Computed values

| Crystal | Method | Remark | Result |
|---|---|---|---|
| amorphous Sn₁₂Ge₂₅Te₆₃ | r2SCAN+rVV10 | a learned potential made the glass; this method failed its lab check; its conductivities tend to be low | Allen-Feldman thermal conductivity (100 K) 0.141 W/(m K); Allen-Feldman thermal conductivity (150 K) 0.146 W/(m K); Allen-Feldman thermal conductivity (200 K) 0.148 W/(m K); Allen-Feldman thermal conductivity (250 K) 0.149 W/(m K); Allen-Feldman thermal conductivity (400 K) 0.150 W/(m K); Allen-Feldman thermal conductivity (500 K) 0.150 W/(m K) |
| amorphous (SnO₂)₀.₄₆₇(In₂O₃)₀.₁₇₃(Ga₂O₃)₀.₁₆(SiO₂)₀.₂ | r2SCAN+rVV10 | a learned potential made the glass; this method failed its lab check; its conductivities tend to be low | Allen-Feldman thermal conductivity (100 K) 0.398 W/(m K); Allen-Feldman thermal conductivity (150 K) 0.527 W/(m K); Allen-Feldman thermal conductivity (200 K) 0.615 W/(m K); Allen-Feldman thermal conductivity (250 K) 0.677 W/(m K); Allen-Feldman thermal conductivity (400 K) 0.774 W/(m K); Allen-Feldman thermal conductivity (500 K) 0.804 W/(m K) |
| amorphous Ga30Ge25Se33Te12 | r2SCAN+rVV10 | a learned potential made the glass; this method failed its lab check; its conductivities tend to be low | Allen-Feldman thermal conductivity (100 K) 0.195 W/(m K); Allen-Feldman thermal conductivity (150 K) 0.212 W/(m K); Allen-Feldman thermal conductivity (200 K) 0.219 W/(m K); Allen-Feldman thermal conductivity (250 K) 0.223 W/(m K); Allen-Feldman thermal conductivity (400 K) 0.227 W/(m K); Allen-Feldman thermal conductivity (500 K) 0.228 W/(m K) |
| amorphous Si₅₃N₃₀H₁₇ (at.%, density 2.178 g/cm³) | r2SCAN+rVV10 | a learned potential made the glass; this method failed its lab check; its conductivities tend to be low | Allen-Feldman thermal conductivity (600 K) 0.814 W/(m K) |